Computed values

crystal	symmetry	theory	shear sound speed (polycrystalline) [km s⁻¹]	elastic-constant Debye temperature T_D [K]
SrAg2Ga	R-3m, no. 166	GGA-PBEsol	1.864	215.7